Computed values

In2NSb [P-4m2, No. 115] | DFT-PBE | unit cell volume: 99.11 Å³ | number of formula units Z: 1
TaAlF5 [Immm, No. 71] | DFT-PBEsol (remark: doubtful: a missing or small moment may come from starting with too little spin, or none) | unit cell volume: 177.4 Å³ | number of atoms in the cell: 14
Ga4Se3S [P3m1] | rev-vdW-DF2 | conventional cell volume: 192.9 Å³ | number of formula units Z: 1
MgHf2C [R3m, No. 160] | MACE-MPA-0 (machine-learned potential) | unit cell volume (hexagonal axes): 214.7 Å³ | number of formula units Z: 3 | volume per atom: 17.89 Å³